Calculations on Zn migration by the vacancy mechanism in orthorhombic ZnSiN2 [Pna21] (charge: 2, path: the easiest) with r2SCAN on a learned potential's paths yield a migration energy of 0.91 eV. Calculations on La on Hf's site next to Ta on Hf's site in HfZrO4 [Pc] (an ordered alloy) with PBE0 yield a pair binding energy ((La_{Hf}-Ta_{Hf})^{•} formed from La_{Hf}^{×} + Ta_{Hf}^{•}, energy released on pairing) of 0.14 eV, a pair binding energy ((La_{Hf}-Ta_{Hf})^{×} formed from La_{Hf}′ + Ta_{Hf}^{•}, energy released on pairing) of 0.27 eV, a pair binding energy ((La_{Hf}-Ta_{Hf})′ formed from La_{Hf}′ + Ta_{Hf}^{×}, energy released on pairing) of 0.09 eV and a pair binding energy ((La_{Hf}-Ta_{Hf})′′ formed from La_{Hf}′ + Ta_{Hf}′, energy released on pairing) of 0.01 eV. With SCAN, we obtain for trigonal RuHfI6 [No. 162] (remark: doubtful) a hole eff. mass (directional harmonic avg.) of 1.348 m_0. Calculations on cubic Ba6CmO8 [No. 225] with HSE06 yield a calculated band gap of 1.40 eV. Calculations on hexagonal ordered Hf2CSi0.5Sn0.5 [No. 187] with r2SCAN yield a lattice parameter a of 3.302 Å, a cell length c of 13.88 Å, a ρ of 11.21 g cm⁻³ and an average nearest-neighbor distance ⟨d_NN⟩ of 2.439 Å. With HSE06, we obtain for inverse Heusler NiFe2Si a calculated band gap of 0.00 eV. Calculations on rhombohedral Ni3GeO8 [No. 166] with r2SCAN yield a formation energy per atom of -1.06 eV per atom. With r2SCAN+U+rVV10, we obtain for monoclinic MnBaNaCl6 [No. 5] a magnetization of 0.19 T. With r2SCAN + spin-orbit coupling, we obtain for n-type carriers in monoclinic InSiS3 [No. 12] a thermoelectric power at 900 K and a carrier density of 1e+18 cm⁻³ of -697 μV/K, a thermoelectric power at 900 K and a carrier density of 1e+19 cm⁻³ of -500 μV/K, a thermoelectric power at 900 K and a carrier density of 1e+20 cm⁻³ of -308 μV/K and a thermoelectric power at 900 K and a carrier density of 1e+21 cm⁻³ of -153 μV/K. Calculations on orthorhombic PtLaSi2 [No. 63] with r2SCAN yield an unscreened Drude plasma energy of 4.55 eV, a minimum unscreened ħω_p over polarizations of 3.35 eV, a lowest plasmon energy of 15.60 eV, a solar-weighted absorptance of an optically thick sample of 45 %, a daylight transmittance of a 10 nm film of 30 % and a spectral width of the indefinite-permittivity range of 0.00 eV. Calculations on the Sr vacancy in cubic ordered Sr0.25Ca0.75O [No. 221] with HSE06 (remark: further charges may be stable) yield a (0/2+) thermodynamic transition level above the valence band edge of 0.43 eV, a (0/2+) thermodynamic transition level below the conduction band edge of 4.60 eV, a (-/0) thermodynamic transition level above the valence band edge of 0.83 eV, a (-/0) thermodynamic transition level below the conduction band edge of 4.20 eV, a (2-/-) thermodynamic transition level above the valence band edge of 1.07 eV and a (2-/-) thermodynamic transition level below the conduction band edge of 3.96 eV. With r2SCAN+rVV10, we obtain for CdI2-type TiCl2 a formation energy per atom of -1.86 eV per atom. In the lab, it shows a formation enthalpy of -123 kcal/mol (298 K). With HISS, we obtain for the (010) surface of AgH3NBr [P21/m] (14.8 Å film) a surface ionization potential of 6.43 eV. With r2SCAN+rVV10, we obtain for tetragonal Bi4AgRh3Sr2 [No. 115] a volume-normalized absorption cross section of a small nanosphere in water (400–700 nm) of 25 μm²/μm³ and a volume-normalized absorption cross section of a small nanosphere in water (700–1350 nm) of 7.8 μm²/μm³. Calculations on orthorhombic Fe10OF19 [No. 38] with HSE06 yield a calculated band gap of 1.80 eV. With r2SCAN, we obtain for rhombohedral In3ScSr2O8 [No. 166] (constrained to the Sr2In3GaO8 lattice) (remark: doubtful) a hole eff. mass (directional harmonic avg.) of 2.024 m_0.